DFT results

r²SCAN predicts that FeRu4CoAl6 in Amm2, orthorhombic (remark: not the ground state) has a unit-cell volume (Z = 2) of 309.5 Å³ and a volume per atom of 12.90 Å³.
HSE gives actinium oxychloride in P4/nmm, tetragonal a unit-cell volume of 128.6 Å³, a number of formula units Z of 2 and a volume per atom of 21.44 Å³.
GGA-PBE gives Cr2B in Fddd a unit-cell volume (48 atoms) of 450.7 Å³.
GGA-PBEsol gives L1₂-ordered Pd3Ag a unit-cell volume (Z = 1) of 60.03 Å³.
SevenNet-0 (machine-learned potential) gives Sc2InGaO6 in R3, rhombohedral a unit-cell volume (hexagonal axes) of 353.4 Å³, a number of formula units Z of 3 and a volume per atom of 11.78 Å³.
r²SCAN predicts that PrBeN in Cmcm, orthorhombic has a unit-cell volume (12 atoms) of 189.2 Å³ and a volume per atom of 15.77 Å³.
r²SCAN predicts that TlSr(NO2)3 in Cm, monoclinic has a unit-cell volume of 363.9 Å³ and a number of formula units Z of 2.
HISS gives SnSi6C in Cm, monoclinic a unit-cell volume (Z = 2) of 292.4 Å³ and a volume per atom of 18.27 Å³.
r2SCAN+rVV10 predicts that FrSrSb in Pnma, orthorhombic has a unit-cell volume of 530.3 Å³ and a number of formula units Z of 4.
SevenNet-l3i5+D3(BJ) (machine-learned potential) predicts that HgZnSe2 in R3m, rhombohedral has a unit-cell volume (hexagonal axes) of 625.0 Å³, a number of atoms in the cell of 24 and a volume per atom of 26.04 Å³.
r2SCAN+U predicts that La3CdMn4O12 in R-3c has a unit-cell volume (hexagonal axes, Z = 6) of 1399 Å³.
GGA-PBEsol gives Mo2NiPt in Pmm2 a unit-cell volume of 55.65 Å³ and a number of formula units Z of 1.